Computed values

r2SCAN gives ScMnB4 (space group Pbam, orthorhombic) a maximum spin moment within an atomic sphere of 1.77 μ_B, an average spin splitting in the highest 1 eV of occupied states of 0.050 eV, a mean spin splitting ⟨ΔEs⟩ of the empty bands (lowest 1 eV) of 0.060 eV, a max. current spin polarization P_max of 31 % and an energy of the most stable non-altermagnetic spin configuration with respect to the most stable altermagnetic one of 5.2 meV per magnetic atom.
r²SCAN+U gives CuNiCr2O8 (space group C2/m, monoclinic) a maximum spin moment within an atomic sphere of 1.66 μ_B.
r2SCAN gives double perovskite Ba2LuOsO6 a maximum spin moment within an atomic sphere of 1.33 μ_B.
r²SCAN+rVV10 predicts that Cd4MnTe5 (space group I-4, tetragonal) has a maximum spin moment within an atomic sphere of 4.37 μ_B.